Computed values

formula, symmetry, theory, result
cubic Laves phase PrPt2, -, r²SCAN, EFG Vzz (Pr) 0.00 ×10²¹ V/m²
Ag4AlF7, C2/m, r²SCAN, EFG Vzz (Al) 2.63 ×10²¹ V/m²; Al quadrupolar asymmetry parameter ηQ 0.22; Al quadrupolar coupling constant CQ (absolute value) 9.32 MHz; highest pure quadrupole resonance frequency of aluminum 2.77 MHz
BaSc2As2O, P4/mmm, r²SCAN, EFG Vzz (Ba) 0.59 ×10²¹ V/m²; Ba quadrupolar asymmetry parameter ηQ 0.00; Ba quadrupolar coupling constant CQ (absolute value) 3.38 MHz; highest pure quadrupole resonance frequency of barium 1.69 MHz; EFG Vzz (Sc) -4.02 ×10²¹ V/m²; Sc quadrupolar asymmetry parameter ηQ 0.75
tetragonal LaCoRh2B, P4/mmm, r²SCAN, EFG Vzz (Co) -8.77 ×10²¹ V/m²; Co quadrupolar asymmetry parameter ηQ 0.00; Co quadrupolar coupling constant CQ (absolute value) 89.1 MHz; highest pure quadrupole resonance frequency of cobalt 19.1 MHz; EFG Vzz (Rh) -7.93 ×10²¹ V/m²; Rh quadrupolar asymmetry parameter ηQ 0.13
hexagonal MoTeS, P63mc, r2SCAN+rVV10, EFG Vzz (S) -4.77 ×10²¹ V/m²; S quadrupolar asymmetry parameter ηQ 0.00; S quadrupolar coupling constant CQ (absolute value) 8.00 MHz; highest pure quadrupole resonance frequency of sulfur 4.00 MHz
hexagonal ZrNbB4, P6/mmm, r²SCAN, EFG Vzz (Zr) 4.80 ×10²¹ V/m²; Zr quadrupolar asymmetry parameter ηQ 0.00; Zr quadrupolar coupling constant CQ (absolute value) 20.4 MHz; highest pure quadrupole resonance frequency of zirconium 6.13 MHz; EFG Vzz (Nb) 2.48 ×10²¹ V/m²; Nb quadrupolar asymmetry parameter ηQ 0.00
CaAg2Ga3, C2/m, r²SCAN, EFG Vzz (Ca) 1.31 ×10²¹ V/m²; Ca quadrupolar asymmetry parameter ηQ 0.76; Ca quadrupolar coupling constant CQ (absolute value) 1.30 MHz; highest pure quadrupole resonance frequency of calcium 0.260 MHz
YNiRuGa2, I-4m2, r²SCAN, EFG Vzz (Ru) 1.29 ×10²¹ V/m²; Ru quadrupolar asymmetry parameter ηQ 0.00; Ru quadrupolar coupling constant CQ (absolute value) 14.3 MHz; highest pure quadrupole resonance frequency of ruthenium 4.29 MHz; EFG Vzz (Ga) -5.00 ×10²¹ V/m²; Ga quadrupolar asymmetry parameter ηQ 0.45
rhombohedral Ta2V3Co, R-3m, r²SCAN, EFG Vzz (Ta) -6.37 ×10²¹ V/m²; Ta quadrupolar asymmetry parameter ηQ 0.00; Ta quadrupolar coupling constant CQ (absolute value) 488 MHz; highest pure quadrupole resonance frequency of tantalum 105 MHz; EFG Vzz (V) -1.61 ×10²¹ V/m²; V quadrupolar asymmetry parameter ηQ 0.61
Tc2N, P63/mmc, r²SCAN, EFG Vzz (Tc) -2.06 ×10²¹ V/m²; Tc quadrupolar asymmetry parameter ηQ 0.00; Tc quadrupolar coupling constant CQ (absolute value) 6.41 MHz; highest pure quadrupole resonance frequency of technetium 1.07 MHz; EFG Vzz (N) 1.17 ×10²¹ V/m²; N quadrupolar asymmetry parameter ηQ 0.00
orthorhombic CsCdInF6, Imma, r²SCAN, EFG Vzz (In) 6.54 ×10²¹ V/m²; In quadrupolar asymmetry parameter ηQ 0.32; In quadrupolar coupling constant CQ (absolute value) 122 MHz; highest pure quadrupole resonance frequency of indium 20.2 MHz
monoclinic Mg2Ag3In, C2/c, r²SCAN, EFG Vzz (Mg) 0.24 ×10²¹ V/m²; Mg quadrupolar asymmetry parameter ηQ 0.06; Mg quadrupolar coupling constant CQ (absolute value) 1.16 MHz; highest pure quadrupole resonance frequency of magnesium 0.349 MHz; EFG Vzz (In) -2.90 ×10²¹ V/m²; In quadrupolar asymmetry parameter ηQ 0.86
tetragonal TiNiPdZn, I-4m2, r²SCAN, EFG Vzz (Ti) 0.67 ×10²¹ V/m²; Ti quadrupolar asymmetry parameter ηQ 0.00; Ti quadrupolar coupling constant CQ (absolute value) 4.02 MHz; highest pure quadrupole resonance frequency of titanium 0.861 MHz; EFG Vzz (Ni) -2.98 ×10²¹ V/m²; Ni quadrupolar asymmetry parameter ηQ 0.00
monoclinic La4Ag2N, P21/m, r²SCAN, EFG Vzz (N) 0.92 ×10²¹ V/m²; N quadrupolar asymmetry parameter ηQ 0.92; N quadrupolar coupling constant CQ (absolute value) 0.454 MHz; highest pure quadrupole resonance frequency of nitrogen 0.445 MHz
monoclinic Zr4Te5Se, C2/m, r2SCAN+rVV10, EFG Vzz (Se) -1.81 ×10²¹ V/m²; Se quadrupolar asymmetry parameter ηQ 0.07
rhombohedral Ba12Au6N, R-3, r²SCAN, EFG Vzz (N) -0.10 ×10²¹ V/m²; N quadrupolar asymmetry parameter ηQ 0.00; N quadrupolar coupling constant CQ (absolute value) 0.050 MHz; highest pure quadrupole resonance frequency of nitrogen 0.037 MHz
rhombohedral CuMn3Cr8S16, R3m, r²SCAN, EFG Vzz (Cu) 1.45 ×10²¹ V/m²; Cu quadrupolar asymmetry parameter ηQ 0.00; Cu quadrupolar coupling constant CQ (absolute value) 7.72 MHz; highest pure quadrupole resonance frequency of copper 3.86 MHz
triclinic Pd(AsF6)2, P-1, r2SCAN+rVV10, EFG Vzz (As) -6.28 ×10²¹ V/m²; As quadrupolar asymmetry parameter ηQ 0.85; As quadrupolar coupling constant CQ (absolute value) 47.2 MHz; highest pure quadrupole resonance frequency of arsenic 26.3 MHz
C8H20F4O4Te, P21, r2SCAN+rVV10, EFG Vzz (Te) -38.2 ×10²¹ V/m²; Te quadrupolar asymmetry parameter ηQ 0.35
monoclinic C9H7NO, P21/c, r2SCAN+rVV10, EFG Vzz (O) 13.3 ×10²¹ V/m²; O quadrupolar asymmetry parameter ηQ 0.30; O quadrupolar coupling constant CQ (absolute value) 8.25 MHz; highest pure quadrupole resonance frequency of oxygen 2.43 MHz; EFG Vzz (N) -5.98 ×10²¹ V/m²; N quadrupolar asymmetry parameter ηQ 0.43
tetragonal Fr2Cu2TiS4, P42/mcm, r2SCAN+rVV10, EFG Vzz (Ti) 1.63 ×10²¹ V/m²; Ti quadrupolar asymmetry parameter ηQ 0.00; Ti quadrupolar coupling constant CQ (absolute value) 9.71 MHz; highest pure quadrupole resonance frequency of titanium 2.08 MHz; EFG Vzz (S) 5.07 ×10²¹ V/m²; S quadrupolar asymmetry parameter ηQ 0.50
monoclinic La(SeO4)F, C2/m, r²SCAN, EFG Vzz (F) 2.12 ×10²¹ V/m²; F quadrupolar asymmetry parameter ηQ 0.62
tetragonal BaPd2Bi2, P4/nmm, r2SCAN+rVV10, EFG Vzz (Ba) 0.72 ×10²¹ V/m²; Ba quadrupolar asymmetry parameter ηQ 0.00; Ba quadrupolar coupling constant CQ (absolute value) 4.09 MHz; highest pure quadrupole resonance frequency of barium 2.04 MHz
CuAgGa2Po2Se2, C2, r2SCAN+rVV10, EFG Vzz (Po) -65.3 ×10²¹ V/m²; Po quadrupolar asymmetry parameter ηQ 0.68; EFG Vzz (Se) -18.0 ×10²¹ V/m²; Se quadrupolar asymmetry parameter ηQ 0.63
K4GdNp3O12, C2/m, r2SCAN+U, EFG Vzz (Gd) 2.29 ×10²¹ V/m²; Gd quadrupolar asymmetry parameter ηQ 0.46; Gd quadrupolar coupling constant CQ (absolute value) 70.4 MHz; highest pure quadrupole resonance frequency of gadolinium 36.4 MHz
orthorhombic CrBON, Pmc21, r²SCAN, EFG Vzz (N) -1.14 ×10²¹ V/m²; N quadrupolar asymmetry parameter ηQ 0.87; N quadrupolar coupling constant CQ (absolute value) 0.563 MHz; highest pure quadrupole resonance frequency of nitrogen 0.545 MHz
rhombohedral Ag6SbBr12, R-3, r2SCAN+rVV10, EFG Vzz (Ag) 4.38 ×10²¹ V/m²; Ag quadrupolar asymmetry parameter ηQ 0.38; EFG Vzz (Sb) 1.49 ×10²¹ V/m²; Sb quadrupolar asymmetry parameter ηQ 0.00; Sb quadrupolar coupling constant CQ (absolute value) 19.6 MHz; highest pure quadrupole resonance frequency of antimony 5.88 MHz
PrCr4Al8, I4/mmm, r²SCAN, EFG Vzz (Cr) -3.02 ×10²¹ V/m²; Cr quadrupolar asymmetry parameter ηQ 0.48; Cr quadrupolar coupling constant CQ (absolute value) 11.0 MHz; highest pure quadrupole resonance frequency of chromium 5.69 MHz
monoclinic Cs2PuBr5Cl, Cm, r2SCAN+U, EFG Vzz (Cl) 3.99 ×10²¹ V/m²; Cl quadrupolar asymmetry parameter ηQ 0.10; Cl quadrupolar coupling constant CQ (absolute value) 7.89 MHz; highest pure quadrupole resonance frequency of chlorine 3.95 MHz
tetragonal YRuIrGa2, I-4m2, r²SCAN, EFG Vzz (Y) -9.31 ×10²¹ V/m²; Y quadrupolar asymmetry parameter ηQ 0.00; EFG Vzz (Ru) 8.77 ×10²¹ V/m²; Ru quadrupolar asymmetry parameter ηQ 0.00; Ru quadrupolar coupling constant CQ (absolute value) 97.5 MHz; highest pure quadrupole resonance frequency of ruthenium 29.3 MHz
Tl2LaCu3F12, P-1, r2SCAN+U, EFG Vzz (Tl) -7.30 ×10²¹ V/m²; Tl quadrupolar asymmetry parameter ηQ 0.03; EFG Vzz (La) 8.72 ×10²¹ V/m²; La quadrupolar asymmetry parameter ηQ 0.95; La quadrupolar coupling constant CQ (absolute value) 43.4 MHz; highest pure quadrupole resonance frequency of lanthanum 8.39 MHz
monoclinic LiAgRhF5, C2/c, r²SCAN, EFG Vzz (Li) 0.055 ×10²¹ V/m²; Li quadrupolar asymmetry parameter ηQ 0.66; Li quadrupolar coupling constant CQ (absolute value) 0.053 MHz; highest pure quadrupole resonance frequency of lithium 0.028 MHz; EFG Vzz (Ag) 8.42 ×10²¹ V/m²; Ag quadrupolar asymmetry parameter ηQ 0.48